Calculated properties

Formula, Space group, Functional, Drude plasma frequency [eV], Root-mean-square Fermi velocity [×10⁵ m/s], Interconnect figure of merit ρλ [×10⁻¹⁶ Ω m²], Lowest free-carrier plasma energy [eV], Maximum plasma frequency [eV], ρλ product along the best axis [×10⁻¹⁶ Ω m²]
trigonal Ga1 N1 Ti1 V1, P-3m1, DFT-r2SCAN, 3.47, 3.60, 15.6, 1.92, 4.03, 12.1